Task: estimate the PBEsol result for BaAg2Zn (No. 166).
Answer: cell volume (hexagonal axes) 303.7 Å³ and number of formula units Z 3

Task: estimate the HSEsol result for Si4Ge3Sn (No. 8).
Answer: conventional cell volume 367.8 Å³ and number of formula units Z 2

Task: estimate the r²SCAN+D3(BJ)-ATM result for Sc2InS (R-3m).
Answer: unit cell volume (hexagonal axes, 12 atoms) 247.2 Å³ and volume per atom 20.60 Å³

Task: estimate the r2SCAN result for BaMgZn3 (No. 131).
Answer: unit cell volume 237.6 Å³, number of atoms in the cell 10 and volume per atom 23.76 Å³

Q: What does PET-OMat-S (machine-learned potential) give for MnFe5PtNi (No. 38)?
A: The cell volume (Z = 2) is 199.7 Å³.

Q: What does r2SCAN give for Ag2ZnSiO4 (No. 7)?
A: The cell volume is 207.6 Å³, the number of formula units Z is 2 and the volume per atom is 12.97 Å³.

Q: What does optB86b-vdW give for Ra2SrCaBr8 (No. 12)?
A: The cell volume V (24 atoms) is 854.0 Å³ and the volume per atom is 35.58 Å³.

Q: What does r2SCAN give for Ag2CuGeS4 (No. 31)?
A: The volume of the unit cell (Z = 2) is 331.2 Å³.

Task: estimate the r2SCAN result for Pt2Au (No. 164).
Answer: volume of the unit cell (3 atoms) 47.87 Å³

Task: estimate the MACE-MPA-0 (machine-learned potential) result for Hf4CoPd (No. 123).
Answer: conventional cell volume 111.8 Å³, number of formula units Z 1 and volume per atom 18.63 Å³

Task: estimate the SevenNet-0 (machine-learned potential) result for Mg2HfSnO6 (No. 146).
Answer: unit cell volume (hexagonal axes, Z = 3) 349.1 Å³ and volume per atom 11.64 Å³

Task: estimate the PET-OMAD-S (machine-learned potential) result for InTe (No. 58).
Answer: unit cell volume 115.9 Å³ and number of atoms in the cell 4

Task: estimate the PBEsol result for Ba2NbZrO6 (No. 123).
Answer: unit cell volume 141.6 Å³ and number of atoms in the cell 10

Q: What does MACE-MPA-0 (machine-learned potential) give for LuCu4Au (F-43m)?
A: The unit cell volume (Z = 4) is 353.9 Å³.

Task: estimate the r2SCAN result for CuInSn (No. 156).
Answer: conventional cell volume (3 atoms) 63.61 Å³

Q: What does r2SCAN give for SrRuO3 (Pnma)?
A: The cell volume V (Z = 4) is 242.6 Å³.